Simulation summary

* ScCuO2 (space group C2/m, monoclinic): DFT (PBEsol) mean Gruneisen parameter ⟨γ⟩ (300 K) 0.345, isobaric heat capacity at 300 K 78.80 J/(mol K), entropy at 298.15 K 89.68 J/(mol K)
* α-GeTe: DFT (PBEsol) mean Gruneisen parameter ⟨γ⟩ (300 K) 1.304, isobaric heat capacity at 300 K 49.56 J/(mol K), entropy at 298.15 K 88.32 J/(mol K); vs lab value: heat capacity 51.2 J/(mol K) (rhombohedral, 300 K), standard entropy 89.2 J/(mol K) (298 K)